{"compound": "InMg2Ni3", "space_group": "P6_3/mmc", "method": "r2SCAN", "nearest neighbours (Ni–Ni) [Å]": 2.36, "nearest neighbours (Ni–In) [Å]": 2.54, "nearest neighbours (Mg–Mg) [Å]": 2.86}
{"compound": "AcGe3Rh", "space_group": "Pm-3n", "method": "r2SCAN", "volume [Å³/atom]": 20}
{"compound": "AgMg6Zn", "space_group": "I4/mmm", "method": "r2SCAN", "density of states within about 0.2 eV of the Fermi level [states/eV per atom]": 0.326}
{"compound": "CCu2F2O12Si4Zn", "space_group": "P-1", "method": "r²SCAN+U+rVV10", "calculated least direct gap [eV]": 2.46}
{"compound": "(101) Ge5Ti6 surface", "space_group": "Ibam", "method": "r2SCAN", "work function [eV]": 4.1}
{"compound": "Rb2GeF6", "space_group": "P63mc", "method": "r²SCAN shifted to the HSE06 gap", "onset of direct absorption at 1 per μm [eV]": 9.19, "calculated onset above band gap [eV]": 0.46, "onset of direct absorption at 10 per μm [eV]": 9.54, "direct absorption at 589 nm [per μm]": 0.00, "efficiency of an ideal solar cell 0.5 μm thick by direct absorption [%]": 0.0}
{"compound": "Ga3LaO7Sr", "space_group": "Cmm2", "system": "F_O, Wyckoff position 4d (0.15, 0, 0.81), growth conditions most favorable for the defect", "method": "r²SCAN with HSE06 band edges", "formation energy with Fermi level at valence band top (charge +1) [eV]": -2.69, "formation energy with Fermi level at valence band top (charge -1) [eV]": 5.77}
{"compound": "GaNbO6Sr2", "space_group": "I4/m", "system": "La_Sr, under the most favorable growth conditions for the defect", "method": "r²SCAN with HSE06 band edges", "remark": "further charges may be stable", "formation energy with Fermi level at valence band top (charge +1) [eV]": -3.43, "formation energy with Fermi level at valence band top (charge 0) [eV]": 0.79}